Simulation summary

[MS-B86bl] LuAg2GaS4 (space group I-4): cell volume V (Z = 2) = 385.3 Å³
[PBEsol] Al7Cu (space group P-6m2, #187): unit-cell volume (8 atoms) = 124.6 Å³